Q: What does r²SCAN give for In₉Y₂Ca (space group P4/mmm)?
A: The interband ε2 (0.5 eV) is 38, the interband ε2 (0.75 eV) is 42, the interband ε2 (1 eV) is 51, the interband ε2 (1.25 eV) is 45, the interband ε2 (1.5 eV) is 41 and the interband ε2 (2 eV) is 23.

Q: What does r²SCAN give for Ga₆InMg (space group Pmm2)?
A: The interband ε2 (3 eV) is 12 and the interband ε2 (5 eV) is 2.1.

Task: estimate the r²SCAN result for TiNiAl (space group P-62m).
Answer: interband ε2 (3 eV) 18 and interband ε2 (5 eV) 7.8

Task: estimate the r²SCAN result for InRh₃Sc₂ (space group P3̄m1).
Answer: interband ε2 (3 eV) 9.7 and interband ε2 (5 eV) 13